DFT results

compound, symmetry, functional, result
Cd7 Mn1 Se1 Te7, Pmm2, hybrid DFT (HSE06), unit cell volume 546.1 Å³; number of atoms in the cell 16; volume per atom 34.13 Å³
Br2 Cl4 K2 Mn1, I4/mmm, MACE-MPA-0 (machine-learned potential), unit cell volume (Z = 2) 524.8 Å³
Br6 In2 K1 La1, R3, DFT-PBEsol, "unit cell volume (hexagonal axes, 30 atoms) 1157 Å³"
Al2 B1 Ga3 N6, P3m1, HISS, unit cell volume (12 atoms) 119.7 Å³; volume per atom 9.974 Å³